Computed values

Q: What does r2SCAN+rVV10 give for CsCdInAs2 [C2/m]?
A: The energy above hull (E_hull) is 30 meV per atom, the atomization energy per atom is 2.63 eV per atom and the ρ_calc is 5.21 g/cm3.

Experiment gives In2Si2O7 (C2/m) a density of 5112 kg/m³, or 5.112 g/cm³.
Task: estimate the DFT (r2SCAN) result for In2Si2O7 [C2/m].
Answer: energy above hull (E_hull) 0.0 meV per atom, atomization energy per atom 5.60 eV per atom and ρ_calc 5.01 g/cm3

In experiments on FeV2O4 (spinel, Fd-3m), the density is 4.86 g/cm³ (X-ray density).
Task: estimate the r2SCAN+U result for FeV2O4 [I4_1/a].
Answer: energy above hull (E_hull) 0.0 meV per atom and ρ_calc 4.83 g/cm3

Task: estimate the DFT (r2SCAN) result for Cs2NaFe(CN)6 [P2_1/c].
Answer: energy above hull (E_hull) 95 meV per atom, atomization energy per atom 5.29 eV per atom and ρ_calc 2.65 g/cm3

Task: estimate the DFT (r2SCAN) result for CuPdTeO6 [C2/c].
Answer: energy above hull (E_hull) 12 meV per atom, atomization energy per atom 3.79 eV per atom, ρ_calc 6.51 g/cm3 and formation enthalpy with spin-orbit coupling -0.745 eV per atom

Task: estimate the r2SCAN+rVV10 result for KPuSn2Br8 [P2/m].
Answer: energy above hull (E_hull) 69 meV per atom, atomization energy per atom 3.29 eV per atom, ρ_calc 4.51 g/cm3 and formation enthalpy with spin-orbit coupling -1.324 eV per atom

Task: estimate the DFT (r2SCAN) result for SrGaPaO5 [C2/c].
Answer: energy above hull (E_hull) 70 meV per atom, atomization energy per atom 6.33 eV per atom, ρ_calc 6.21 g/cm3 and formation enthalpy with spin-orbit coupling -3.196 eV per atom

Q: What does r2SCAN+rVV10 give for Cs8At3Br4 [C2/m]?
A: The energy above hull (E_hull) is 72 meV per atom, the ρ_calc is 3.90 g/cm3 and the formation enthalpy with spin-orbit coupling is -1.627 eV per atom.

Task: estimate the r2SCAN+rVV10 result for C12H14Cl2N2Pd [P-1].
Answer: energy above hull (E_hull) 185 meV per atom, atomization energy per atom 4.73 eV per atom and ρ_calc 1.90 g/cm3

Measurements on TeBr4 (C2/c) find a cohesive energy of 1.76 eV per atom (heats of formation), a density of 4.31 g/cm³ (monoclinic, 288 K) and a formation enthalpy of -190.4 kJ/mol (298.15 K).
Task: estimate the r2SCAN+rVV10 result for TeBr4 [C2/c].
Answer: energy above hull (E_hull) 0.0 meV per atom, atomization energy per atom 2.08 eV per atom, ρ_calc 4.45 g/cm3 and formation enthalpy with spin-orbit coupling -0.390 eV per atom

Task: estimate the DFT (r2SCAN) result for AgGeTaO5 [C2/c].
Answer: energy above hull (E_hull) 9 meV per atom, atomization energy per atom 5.68 eV per atom, ρ_calc 6.97 g/cm3 and formation enthalpy with spin-orbit coupling -2.066 eV per atom

Q: What does DFT (r2SCAN) give for NH4BePO4 [Pna2_1]?
A: The energy above hull (E_hull) is 0.0 meV per atom, the atomization energy per atom is 4.65 eV per atom and the ρ_calc is 2.19 g/cm3.